hybrid DFT (HSE06) run on rhombohedral Cd2BiSbO6 (space group R-3, No. 148) finished: computed smallest direct gap = 3.892 eV